First-principles data

r2SCAN+rVV10 with HSE06 band edges predicts that arsenic on the silver site in AgAs3Rb2Se6 (space group #14) (remark: further charges may be stable) has a FWHM at 300 K of the luminescence from electron capture by a centre of charge +2 of 0.39 eV.

r2SCAN+rVV10 with HSE06 band edges gives a selenium vacancy in GeK2Se3 (space group #2) (site 2i at 0.37 0.81 0.92) (remark: further charges may be stable) a FWHM at 300 K of the luminescence from electron capture by a centre of charge +1 of 0.48 eV.

r2SCAN with HSE06 band edges predicts that vanadium replacing germanium in Ge2N6Sr5 (space group #15) (remark: further charges may be stable) has an emission bandwidth at 300 K for hole capture by a center of charge 0 of 0.55 eV.

r2SCAN with HSE06 band edges predicts that nitrogen replacing oxygen in Lu2O4 (space group #12) (site 4i at 0.4 0 0.55) has a FWHM at 300 K of the luminescence from electron capture by a centre of charge 0 of 0.74 eV.